Simulation summary

When Cu2ScTe3 (P21/m) is calculated with r2SCAN+rVV10, the volume-normalised absorption cross-section of a small spherical particle in water over 400–700 nm is 8.2 μm²/μm³ and the volume-normalised absorption cross-section of a small spherical particle in water over 700–1350 nm is 10 μm²/μm³.

We ran r2SCAN+rVV10 on rock-salt LaAs (Fm-3m) and found that its volume-normalised absorption cross-section of a small spherical particle in water over 400–700 nm is 10 μm²/μm³ and its volume-normalised absorption cross-section of a small spherical particle in water over 700–1350 nm is 4.5 μm²/μm³.

When La$_3$YCu$_2$ (Pmc2$_1$) is calculated with DFT (r2SCAN), the volume-normalised absorption cross-section of a small spherical particle in water over 400–700 nm is 20 μm²/μm³ and the volume-normalised absorption cross-section of a small spherical particle in water over 700–1350 nm is 4.3 μm²/μm³.

When TmIn3 (Pm-3m) is calculated with DFT (r2SCAN), the volume-normalised absorption cross-section of a small spherical particle in water over 400–700 nm is 12 μm²/μm³ and the volume-normalised absorption cross-section of a small spherical particle in water over 700–1350 nm is 3.4 μm²/μm³.